Calculated properties

chalcopyrite ZnSnAs2 (+1.5% (001) biaxial strain, out-of-plane dimension fixed) was studied in N12, where its E_strained − E_unstrained equals 4.090 meV/atom and its average of the two in-plane principal stresses (tension taken as positive) equals 1.849 GPa.
Within GGA-PBEsol, rock-salt AgCl (ε_[111] = +0.8%, uniaxial) is found to have an E_strained − E_unstrained of 0.056 meV/atom and a longitudinal stress in uniaxial tension (+) or compression (−) of 0.112 GPa.
Sn2GeSe3 (#156) ((11-20) in-plane biaxial strain of +0.8%) was studied in DFT-LDA, where its E_strained − E_unstrained equals 0.936 meV/atom and its average of the two in-plane principal stresses (tension taken as positive) equals 0.771 GPa.
Within PET-MAD-S 1.6 (machine-learned potential), Ni2CuSn (#139) ((001) in-plane biaxial strain of -2%) is found to have an E_strained − E_unstrained of 4.615 meV/atom and an average of the two in-plane principal stresses (tension taken as positive) of -3.274 GPa.
Within rev-vdW-DF2, Sn2PtS4Se2 (C2/m) (+0.5% biaxial strain in the (100) plane) is found to have an E_strained − E_unstrained of 0.228 meV/atom and an average of the two in-plane principal stresses (tension taken as positive) of 0.319 GPa.
Within r2SCAN+D4, SiH3F (#14) (strained +0.75% in shear between [001] and [010]) is found to have an E_strained − E_unstrained of 0.004 meV/atom and a τ of 0.023 GPa.
Ru4CoPtAl6 (P4/mmm) (+1% biaxial strain in the (001) plane) was studied in PET-OMat-S (machine-learned potential), where its E_strained − E_unstrained equals 2.557 meV/atom and its average of the two in-plane principal stresses (tension taken as positive) equals 3.041 GPa.
Within PET-MAD-S 1.6+D3(BJ) (machine-learned potential), YTeBr (#59) (+2% (001) biaxial strain, out-of-plane dimension fixed) is found to have an E_strained − E_unstrained of 7.240 meV/atom and an average of the two in-plane principal stresses (tension taken as positive) of 1.603 GPa.